First-principles data

Crystal & Space group & Functional & Remark & Result \\
\hline
Ga₂CaLi₃ & Cmcm & r2SCAN & - & conventional cell volume (Z = 4) 470.9 Å³; volume per atom 19.62 Å³ \\
TiZrSi₂ & Pmn2₁ & PET-MAD-S 1.6 (machine-learned potential) & - & cell volume V 130.1 Å³; number of formula units Z 2 \\
TaRhSn & P63/mmc & r2SCAN & - & unit cell volume (6 atoms) 102.9 Å³ \\
PrMnTiSn2 & I-4m2 & PBEsol & doubtful & unit cell volume (10 atoms) 218.7 Å³; volume per atom 21.87 Å³ \\